First-principles data

Sb2Se5 [Ama2] by r2SCAN+rVV10 => net magnetic moment 0.00 μB/formula unit